triclinic C₁₄H₁₂F₂N₄S₂ in P1̄, no. 2
functional: r2SCAN+rVV10
hole mass (at 5° from a): 12 m_e
hole mass (at 15° from the normal to the ac plane): 20 m_e

tetragonal Li₂CaH₄ in I4₁/amd, no. 141
functional: DFT (r2SCAN)
hole mass (in the ab plane): 0.92 m_e
hole mass (along c): 11 m_e

trigonal AcNiReO₆ in P312, no. 149
functional: r2SCAN+U
hole mass (in the ab plane): 3.8 m_e
hole mass (along c): 6.1 m_e

monoclinic C₁₀H₁₇N₃O₄ in P2₁, no. 4
functional: r2SCAN+rVV10
hole mass (along b): 8.9 m_e
hole mass (along a): 12 m_e